Simulation summary

r²SCAN run on TiNiRhGe (I-4m2) finished: shear modulus = 60.0 GPa, Young's modulus = 164 GPa, Poisson ratio = 0.36, density = 8.74 g/cm³, hydrostatic bulk modulus = 200 GPa, universal anisotropy index = 0.67
r²SCAN run on RbScF3 (R-3m, #166) finished: shear modulus = 29 GPa, Young's modulus = 77 GPa